DFT results

With optPBE-vdW, we obtain for Cu8In3Sn [R3m] a density of states within about 0.4 eV of the Fermi energy of 0.288 states/eV per atom.
Calculations on an antimony atom occupying a niobium lattice site (Sb_Nb) (site 5 of 5) in Nb5CrCN5 [Pm] (on 1 of 10 sublattice sites) with GGA-PBEsol (remark: not the ground state) yield a density of states within about 0.4 eV of the Fermi energy of 0.410 states/eV per atom, a spin polarization ratio near the Fermi energy of 10.01 %, a total spin magnetic moment of the cell of 5.42 Bohr magnetons and a largest atomic spin magnetic moment of 2.450 Bohr magnetons.
With HLE17, we obtain for TiVSn2S8 [P-3m1] (-3.6% biaxial strain in (0001), no Poisson relaxation) a density of states within about 0.4 eV of the Fermi energy of 0.237 states/eV per atom, a spin polarization ratio near the Fermi energy of 66.59 % and a largest atomic spin magnetic moment of 1.815 Bohr magnetons.
With GGA-PBEsol, we obtain for Cr4AgZnSe8 [F-43m] a density of states within about 0.4 eV of the Fermi energy of 0.315 states/eV per atom, a spin polarization ratio near the Fermi energy of 74.29 %, a modulus of rigidity (Hill average) of 21.03 GPa, a polycrystalline Young's modulus (Hill) of 58.00 GPa, a c11 of 104.6 GPa and a c12 of 67.44 GPa.
With GGA-PBEsol, we obtain for Cr substituting for V (next to 12 V and 2 Zn) in V8Zn [I4/mmm] (1 in 24) a density of states within about 0.4 eV of the Fermi energy of 1.233 states/eV per atom.
With SOGGA, we obtain for TiIrRh2 [P4/mmm] a density of states within about 0.4 eV of the Fermi energy of 0.821 states/eV per atom.
With r²SCAN, we obtain for Ti4Ru [R-3m] a density of states within about 0.4 eV of the Fermi energy of 0.926 states/eV per atom.
With GGA-PBEsol, we obtain for La2ZrTiSi2 [P-4m2] a density of states within about 0.4 eV of the Fermi energy of 1.179 states/eV per atom.
Calculations on Ti4RuFe3 [I4/mmm] ((001) plane strained biaxially by -2.25%) with GGA-PBEsol yield a density of states within about 0.4 eV of the Fermi energy of 0.472 states/eV per atom, an energy relative to the unstrained structure of 20.44 meV/atom and an average in-plane stress (tensile positive) of -11.04 GPa.
With mBEEF, we obtain for a neutral sulfur-site vacancy (V_S) in Sc2InS4 [I4_1/amd] (28-atom simulation cell) a density of states within about 0.4 eV of the Fermi energy of 0.252 states/eV per atom.
Calculations on Hf3Ti5Co4Au4 [Cm] with GGA-PBEsol yield a density of states within about 0.4 eV of the Fermi energy of 0.825 states/eV per atom and a mixing enthalpy with respect to P21/m Hf2CoAu and P21/m Ti2CoAu of 23.78 meV/atom.